Lu4Y2MgNi2 (Immm); r2SCAN meta-GGA; magnetic moment per formula unit 0.00 μB